When Ag2CuVTe4 (space group P-42m) is calculated with r2SCAN+rVV10, the 11 component of the elastic stiffness tensor in Voigt notation is 44.7 GPa, the 12 component of the elastic stiffness tensor in Voigt notation is 15.0 GPa, the 13 component of the elastic stiffness tensor in Voigt notation is 16.9 GPa, the 33 component of the elastic stiffness tensor in Voigt notation is 49.0 GPa, the 44 component of the elastic stiffness tensor in Voigt notation is 11.5 GPa and the 66 component of the elastic stiffness tensor in Voigt notation is 7.2 GPa.
We ran r2SCAN+rVV10 on C₁₄H₁₀O₈ (space group C2/c) and found that its formation energy relative to the convex hull is 248 meV/atom, its cohesive energy (E_coh) is 5.26 eV/atom and its theoretical density is 1.64 g/cm^3.
We ran DFT (LDA) on CsO₄Br (space group F4̄3m) (constrained to the CsO₄Cl lattice) and found that its min. optical phonon freq. at Γ (imag. as negative) is 39.21 cm-1.
When HfPd₆Zn₅ (space group Cmmm) is calculated with DFT (r2SCAN), the unscreened free-electron (Drude) plasma energy is 4.67 eV, the lowest unscreened intraband plasma energy over electric-field directions is 2.89 eV, the lowest plasmon energy ħω_pl is 11.67 eV, the solar absorptance of an opaque sample is 41 %, the VLT (10 nm film) is 24 % and the hyperbolic bandwidth is 0.00 eV.
When Ca2P2S6 (space group P21/c) is calculated with diffusion Monte Carlo on cohesion (with LDA's fixed nodes, against r2SCAN+rVV10), the DMC correction to the cohesive energy is -0.26 eV/atom.
We ran DFT (r2SCAN) on V6Mo (space group C2/m) and found that its net magnetic moment μ is 0.00 μ_B/atom.
When Fr₂FeF₆ (space group I4/mmm) is calculated with r2SCAN+U, the J_s is 0.24 T.
When Mg₂In₂Se₄S (space group P3̄m1) (for T = 300 K) is calculated with r2SCAN+rVV10, the median mean free path of heat-carrying phonons is 25 nm, the median v_g (heat carriers) is 1.8 km/s and the thermal-conductivity-weighted median phonon lifetime is 14 ps.
When Zr₂Ni₂InSb (space group Pm) is calculated with DFT (r2SCAN), the electron effective mass m_e* along the b direction is 0.51 m0, the electron effective mass along [101̄] is 0.54 m0 and the electron effective mass along [101] is 1.8 m0.
We ran r2SCAN with HSE06's shift on amorphous Sb32Si32Te36 (remark: a learned potential made the glass) and found that its n (λ = 1550 nm) is 4.363.
When Ge₂S₅ (space group Cm) (spin-restricted) is calculated with r2SCAN+rVV10, the theoretical density is 3.03 g/cm^3 and the cohesive energy (E_coh) is 3.60 eV/atom.
When a (100)-oriented Mg₂ZnIn surface (space group P4/mmm) (outermost layer ZnIn, subsurface 2 Mg) is calculated with DFT (r2SCAN), the WF is 4.11 eV.
When Ag substituting for Cd in RaCd2Sb2 (space group P-3m1) (1 in 12) is calculated with DFT (PBEsol), the substitutional energy is 0.61 eV.
We ran DFT (r2SCAN) on Sc₂CoCuIn₄ (space group Amm2) and found that its maximum ρλ over the transport axes is 33.9 ×10⁻¹⁶ Ω m².
We ran r2SCAN+rVV10 on Cs2PdI6 (space group Fm-3m) and found that its one-dimensional r.m.s. amplitude of vibration of cesium atoms at 0 K is 0.052 angstrom, its one-dimensional r.m.s. amplitude of vibration of palladium atoms at 0 K is 0.039 angstrom and its one-dimensional r.m.s. amplitude of vibration of iodine atoms at 0 K is 0.050 angstrom.
We ran PBEsol+DMFT on Ti₃Cu₄ (space group I4/mmm) (biaxially strained by +2% in the (001) plane) and found that its maximum dynamically screened moment of a d shell in the paramagnetic state is 0.359 μ_B, its maximum instantaneous local moment of a d shell is 1.696 μ_B and its ratio of the quasiparticle effective mass to the band mass is 1.322.
We ran DFT (r2SCAN) on ScFe₂Si₂ (space group Pbcm) and found that its bulk modulus B_0 is 147 GPa.
When CsICl₂ (space group R3̄m) is calculated with r2SCAN+rVV10, the average Bader volume of Cs is 38.7 Å3, the average Bader volume of I is 46.7 Å3 and the average Bader volume of Cl is 34.1 Å3.
When Ag₂AsS₃ (space group Imm2) is calculated with DFT (r2SCAN), the mean atomic volume is 22.4 Å³ per atom.
We ran DFT (r2SCAN) on ZrCrSi (space group I4/mmm) and found that its average Bader volume of Zr is 15.2 Å3, its average Bader volume of Cr is 12.9 Å3 and its average Bader volume of Si is 21.5 Å3.
We ran DFT (r2SCAN) on Ca₅MgCu (space group P4/mmm) and found that its average Bader volume of Ca is 21.1 Å3, its average Bader volume of Mg is 70.2 Å3 and its average Bader volume of Cu is 59.0 Å3.
We ran DFT (r2SCAN) on SrCa₄Si₂ (space group P2₁/m) and found that its calculated E_g is 0.00 eV.
When a tungsten-on-sulfur antisite defect in tungstenite (WS₂) (space group P6₃/mmc) is calculated with hybrid DFT (HSE06), the full width at half maximum of the emission band at 300 K for electron capture at charge +1 is 0.16 eV.
We ran r2SCAN+rVV10 on a-HfSiAlOx (Hf:Si:Al = 59:30:11) (remark: a learned potential made the glass) and found that its ε_∞ is 3.43 and its ε_s is 11.8.
When the (10-11) surface of Ti2AlC MAX phase (space group P63/mmc) is calculated with DFT (r2SCAN), the surface energy is 2.26 J/m2.
We ran DFT (r2SCAN) on TlNbWO₆ (space group Imma) and found that its formation energy relative to the convex hull is 24 meV/atom, its cohesive energy (E_coh) is 6.07 eV/atom, its theoretical density is 6.89 g/cm^3 and its formation energy with SOC is -2.317 eV/atom.
We ran DFT (r2SCAN) on CuAg₃Zn₄ (space group P4/mmm) and found that its intraband plasma frequency is 8.65 eV, its square root of the mean-square Fermi velocity is 13.4 ×10⁵ m/s, its interconnect figure of merit ρλ is 9.03 ×10⁻¹⁶ Ω m², its minimum unscreened plasma frequency is 8.36 eV, its plasma frequency along the direction where it is highest is 8.79 eV and its figure of merit ρλ along the optimal transport axis is 8.58 ×10⁻¹⁶ Ω m².
We ran DFT (r2SCAN) on Ba₂SrTaO₆ (space group C2/m) and found that its O spin moment magnitude (with SOC) is 0.16 μ_B and its total spin magnetic moment with spin-orbit coupling is 1.00 μB per formula unit.
When holes in bridgmanite (MgSiO3) (space group Pnma) is calculated with r2SCAN with spin–orbit coupling, the (S²σ/τ)_max at T = 300 K is 22 ×10¹⁰ W/(m K² s), the (S²σ/τ)_max at T = 600 K is 45 ×10¹⁰ W/(m K² s) and the (S²σ/τ)_max at T = 900 K is 53 ×10¹⁰ W/(m K² s).
We ran hybrid DFT (HSE06) on Hf₃VN₄ (space group P6̄m2) and found that its calculated E_g is 0.00 eV.
When Sc₄Te₅S (space group C2/m) is calculated with r2SCAN+rVV10, the L* is 69, the a* is -2, the CIELAB yellow-blue coordinate b* is 12 and the C* value in CIELAB color space is 12.
When Co4PtGa5 (space group P4/m) is calculated with DFT (r2SCAN), the net magnetic moment μ is 0.00 μ_B/atom.